First-principles data

Ta18PdGe11 [C2]
functional: r²SCAN
unit cell volume: 990.6 Å³
number of formula units Z: 2
volume per atom: 16.51 Å³

ScHf4N4 [I4/m]
functional: r²SCAN
unit cell volume: 232.1 Å³
number of atoms in the cell: 18
volume per atom: 12.89 Å³

La3SbO [Pm-3m]
functional: r²SCAN+rVV10
unit cell volume: 125.5 Å³
number of atoms in the cell: 5
volume per atom: 25.11 Å³

Zr5GaSn3 [P63/mcm]
functional: r²SCAN
unit cell volume: 385.9 Å³
number of formula units Z: 2